First-principles data

We ran r²SCAN with independent particles and HSE06's gap on LiMg2TcN4 (Pna21) and found that its electronic permittivity by independent particles is 5.80, its Abbe number is 10.2, its spread of the onset of absorption between polarisations is 0.00 eV, its limiting solar efficiency of a film 500 nm thick is 2.5 % and its absorption coefficient at 589 nm is 0.00 per μm.